Simulation summary

Calculations on Lu2CCl2 [R-3m] with r²SCAN+D4 yield a DOS effective mass of electrons mde of 2.71 m0, a smallest splitting between the lowest and next conduction bands near the conduction band minimum of 3.47 eV, an electron effective mass in the lightest direction of 0.35 m0, a m*e along the heaviest axis of 46.06 m0, an energy separation to the next conduction band at the CBM of 3.55 eV and a DOS effective mass md* for holes of 5.11 m0.

Calculations on a sheet of TiSnS2Se2 [P2/m] (2 layers) with PBE+D3(BJ) yield an energy of cleavage of 0.4 J m-2.